Calculated properties

NaInP2 (P-42_1m, No. 113); r²SCAN+rVV10; total spin moment 0.00 μB per formula unit
SrMgF4 (Cmc21); DFT-PBEsol; total spin moment 0.00 μB per formula unit
Mg2Ni2H (P4/mmm, No. 123); DFT-PBE; total spin moment 0.00 μB per formula unit
beta-SnB4O7; DFT-HSE06; total spin moment 0.00 μB per formula unit
CaMgNi3Si (R3m, No. 160); DFT-PBE; total spin moment 0.00 μB per formula unit
Ba2Pt (Pnma, No. 62); DFT (LDA); total spin moment 0.00 μB per formula unit
CdGa15As15Po (Cm, No. 8); HSEsol; total spin moment 0.00 μB per formula unit
La2Hf2O5S2 (I4/mmm, No. 139); DFT-r2SCAN; total spin moment 0.00 μB per formula unit
MnFe3Rh4O12 (P-6m2, No. 187); r²SCAN+U; total spin moment 0.00 μB per formula unit
telluronevskite (Bi3TeSe2); DFT-HSE06; total spin moment 0.00 μB per formula unit
MnSn2 (Fddd, No. 70); DFT-PBEsol (remark: not the ground state); total spin moment 2.34 μB per formula unit
YCo4Al (Cmmm, No. 65); DFT-r2SCAN; total spin moment 0.00 μB per formula unit
CaSc2FeS6 (R-3, No. 148); DFT-HSE06 (remark: another spin order may be lower); total spin moment 2.0 μB per formula unit
langasite-type La3Ga5HfO14; DFT-r2SCAN; total spin moment 0.00 μB per formula unit
CaNi48Rh15 (P-6m2); DFT-r2SCAN; total spin moment 52.43 μB per formula unit
FeGa3O6 (Ia-3, No. 206); r²SCAN+U; total spin moment 0.00 μB per formula unit
LiAuBr2 (R-3m, No. 166); r²SCAN+D4; total spin moment 0.00 μB per formula unit
Sr7Mn3F20 (R-3m); r²SCAN+U; total spin moment 0.00 μB per formula unit
Co3Ni3Cu (Cm); GAM (remark: another spin order may be lower); total spin moment 7.31 μB per formula unit
In4Se3 (Pnnm, No. 58); r²SCAN+rVV10; total spin moment 0.00 μB per formula unit
EuNi2Sb2 (I4/mmm, No. 139); DFT-r2SCAN; total spin moment 0.00 μB per formula unit
Cr2ZrTi2CO4 (Imm2, No. 44); MS-PBEl (remark: doubtful; another spin order may be lower); total spin moment 5.98 μB per formula unit
Co4AlIn2Ge (Pmmm); DFT-r2SCAN (remark: another spin order may be lower); total spin moment 2.76 μB per formula unit
Sr3Nb4O12 (Pmma, No. 51); DFT-r2SCAN; total spin moment 0.00 μB per formula unit